Simulation summary

| Compound | Space group | Theory | Remark | Result | measured |
|---|---|---|---|---|---|
| monoclinic CdNiF5 | C2/c | r2SCAN+U | - | energy above the convex hull 13 meV/atom; density 4.76 g/cm^3 | - |
| triclinic C13H8AgF3N2O3S2 | P-1 | r2SCAN+rVV10 | - | energy above the convex hull 294 meV/atom; E_coh per atom 5.02 eV per atom; density 2.19 g/cm^3 | - |
| orthorhombic zinc metagermanate | Amm2 | r²SCAN | - | energy above the convex hull 87 meV/atom; E_coh per atom 4.46 eV per atom; density 4.35 g/cm^3 | - |
| monoclinic ZnInAlTe2Se2 | C2 | r2SCAN+rVV10 | - | energy above the convex hull 65 meV/atom; E_coh per atom 3.30 eV per atom; density 5.14 g/cm^3; spin-orbit-corrected formation energy per atom -0.655 eV per atom | - |
| orthorhombic CsNdHgSe3 | Cmcm | r2SCAN+rVV10 | 4f levels left out | energy above the convex hull 0.0 meV/atom; density 6.15 g/cm^3; spin-orbit-corrected formation energy per atom -1.462 eV per atom | density 6.219 g/cm³ (orthorhombic, 153 K, calculated from X-ray cell) |
| monoclinic Cs2RbKF4 | P2/m | r²SCAN | - | energy above the convex hull 17 meV/atom; E_coh per atom 3.67 eV per atom; density 4.08 g/cm^3 | - |
| monoclinic Rb2KGaBr4 | P2/m | r2SCAN+rVV10 | - | energy above the convex hull 83 meV/atom; E_coh per atom 3.03 eV per atom; density 3.44 g/cm^3 | - |
| LiGaS2 | Pna21 | r²SCAN | - | energy above the convex hull 0.0 meV/atom; E_coh per atom 3.77 eV per atom; density 2.91 g/cm^3 | density 2.94 g/cm³ (calculated X-ray density) |
| triclinic C15H13BrO4 | P-1 | r2SCAN+rVV10 | - | energy above the convex hull 230 meV/atom; E_coh per atom 5.05 eV per atom; density 1.77 g/cm^3 | - |
| triclinic ZnNi9O10 | P-1 | r2SCAN+U | - | energy above the convex hull 13 meV/atom; density 6.80 g/cm^3 | - |
| monoclinic K2IrO4 | C2/m | r²SCAN | - | energy above the convex hull 3 meV/atom; E_coh per atom 4.17 eV per atom; density 5.42 g/cm^3; spin-orbit-corrected formation energy per atom -1.305 eV per atom; SOC-corrected cohesive energy 4.08 eV per atom | - |
| tetragonal Ce3EuO4Br4 | P4mm | r2SCAN+rVV10 | - | energy above the convex hull 0.0 meV/atom; E_coh per atom 5.89 eV per atom; density 6.49 g/cm^3 | - |